Computed values

compound, symmetry, system, functional, distance from the dopant's acceptor transition level to the nearer of the VBM and CBM [eV]
Cs8Zn11GeS16, P1, Li on Zn's site, "derived from HSE06, and from the study of a defect (r2SCAN, against HSE06's band edges, with one trapped carrier's self-interaction removed)", 1.05